HSE06 predicts that VSrCsS4 (P2_1/m, monoclinic) has a calculated Eg of 2.43 eV.